Calculated properties

Within PET-OMAD-S (machine-learned potential), rhombohedral InGaPAs (space group R3m) is found to have a C44 of 27.65 GPa, a Poisson's ratio (Voigt–Reuss–Hill average) of 0.277, a Vickers hardness predicted by an empirical model of 4.965 GPa, a polycrystalline longitudinal sound velocity of 4.616 km s⁻¹, a shear sound speed (polycrystalline) of 2.562 km s⁻¹ and a Debye characteristic temperature from elastic data of 294.3 K. Within PET-OMAD-S (machine-learned potential), zircon-type ScPO4 (space group I41/amd) is found to have a C44 of 96.16 GPa, a Poisson's ratio (Voigt–Reuss–Hill average) of 0.275, a polycrystalline longitudinal sound velocity of 8.528 km s⁻¹, a shear sound speed (polycrystalline) of 4.753 km s⁻¹ and a Debye characteristic temperature from elastic data of 720.4 K. tetragonal TiZrC2 (space group I41/amd) was studied in PET-MAD-S 1.6 (machine-learned potential), where its C44 equals 147.8 GPa, its Poisson's ratio (Voigt–Reuss–Hill average) equals 0.199, its polycrystalline longitudinal sound velocity equals 8.667 km s⁻¹, its shear sound speed (polycrystalline) equals 5.314 km s⁻¹ and its Debye characteristic temperature from elastic data equals 767.9 K. TlBiSe2 (space group R-3m) was studied in PBEsol, where its C44 equals 32.32 GPa, its Poisson's ratio (Voigt–Reuss–Hill average) equals 0.272, its polycrystalline longitudinal sound velocity equals 2.975 km s⁻¹, its shear sound speed (polycrystalline) equals 1.665 km s⁻¹ and its Debye characteristic temperature from elastic data equals 180.0 K.